crystal  symmetry  method  result
ordered In$_{0.5}$Ga$_{0.5}$S$_{0.375}$Se$_{0.625}$  #156  PBE+D3(BJ)  unit cell volume 410.9 Å³; number of atoms in the cell 16
HfSnSi$_{2}$O$_{8}$  #82  MACE-MPA-0 (machine-learned potential)  unit cell volume (Z = 2) 240.0 Å³; volume per atom 9.998 Å³